Calculated properties

trigonal Cs$_{3}$ScP$_{2}$O$_{8}$ [P-3m1] | r2SCAN | unit cell volume (14 atoms) 232.4 Å³ | volume per atom 16.60 Å³